| Crystal | Symmetry | Theory | Unit cell volume [Å³] | Number of formula units Z |
|---|---|---|---|---|
| BaIrCoB2 | I-4m2 | BEEF-vdW | 166.7 | 2 |